When HgAg2GeS4 (I-42m, tetragonal) is calculated with r²SCAN, the largest longitudinal e is 0.37 C/m², the largest longitudinal d is 9.0 pC/N, the largest shear d is 20.2 pC/N, the size of hydrostatic d is 0.0 pC/N, the largest longitudinal g is 70.2 mV m/N and the largest thickness coupling k2 is 1.2 %.

We ran r²SCAN on InAg2BSe4 (I-4, tetragonal) and found that its largest longitudinal e is 0.36 C/m², its size of hydrostatic d is 0.0 pC/N and its largest clamped film e31f is 0.64 C/m².